Calculated properties

In3GaO6 [R3]; MACE-MPA-0 (machine-learned potential); unit cell volume (hexagonal axes) 370.1 Å³; number of formula units Z 3; volume per atom 12.34 Å³
F$_5$FeMnO [P1]; r2SCAN+rVV10; volume of the unit cell 89.20 Å³; number of atoms in the cell 8
Ba$_2$CaOP$_2$Sr [Immm]; AM05; unit-cell volume 373.0 Å³; number of formula units Z 2; volume per atom 26.64 Å³
MgS$_4$SiTl$_2$ [I$\bar{4}$2m]; DFT (PBEsol); unit cell volume 369.9 Å³; number of atoms in the cell 16
Fe$_4$Pd$_2$Pt$_3$ [C2/m]; EAM (force field); unit cell volume (Z = 2) 236.2 Å³; volume per atom 13.12 Å³
CaLa$_2$O$_6$Sn [R3]; PBEsol+D3(BJ); volume of the conventional unit cell (hexagonal axes) 423.8 Å³; number of atoms in the cell 30
Mg3SSe2 [I-4m2]; r2SCAN meta-GGA; volume of the unit cell (Z = 2) 299.1 Å³
ClMnS$_2$Sb [Pnma]; r2SCAN+rVV10; unit-cell volume 435.2 Å³; number of formula units Z 4
FGeLaRh [P4/nmm]; r2SCAN meta-GGA; volume of the unit cell (Z = 2) 144.6 Å³; volume per atom 18.08 Å³
MgS [F$\bar{4}$3m]; r2SCAN+rVV10; unit cell volume (8 atoms) 179.4 Å³
Y5Cu6 [Cmmm]; r2SCAN meta-GGA; unit cell volume 455.8 Å³; number of atoms in the cell 22
4Hb-TaS2 [P63/mmc]; rVV10; cell volume V (Z = 4) 237.2 Å³; volume per atom 19.77 Å³
BaPdSbSn [Cmcm]; r2SCAN+rVV10; cell volume (16 atoms) 443.0 Å³
Ba2SrTaO6 [C2/m]; SevenNet-0 (machine-learned potential); conventional cell volume (20 atoms) 338.1 Å³
GaHfNi [I4mm]; DFT-LDA; unit cell volume 86.67 Å³; number of atoms in the cell 6; volume per atom 14.45 Å³
CdHgSeTe [R3m]; PET-OMat-S (machine-learned potential); conventional cell volume (hexagonal axes) 401.0 Å³; number of formula units Z 3
Ag2TeS3 [Cc]; HSEsol; volume of the conventional unit cell (24 atoms) 545.5 Å³
Li2AuGe [F-43m]; optB88-vdW; unit cell volume (16 atoms) 245.9 Å³
N$_2$SrZn$_2$ [P$\bar{3}$m1]; PET-MAD-S 1.6 (machine-learned potential); volume of the conventional unit cell 67.12 Å³; number of atoms in the cell 5
Al$_2$AsP [P$\bar{4}$m2]; mBEEF; unit-cell volume 86.24 Å³; number of formula units Z 1; volume per atom 21.56 Å³
BP [R$\bar{3}$m]; PET-OMat-S (machine-learned potential); unit cell volume (hexagonal axes, Z = 6) 141.5 Å³
AsSe [P$\bar{3}$m1]; DFT-LDA; volume of the unit cell (12 atoms) 256.7 Å³
AsHgS$_3$ [P$\bar{1}$]; r2SCAN+rVV10; conventional cell volume (10 atoms) 235.0 Å³
CaClNaSe [R3m]; PET-OMat-S (machine-learned potential); volume of the conventional unit cell (hexagonal axes) 314.8 Å³; number of atoms in the cell 12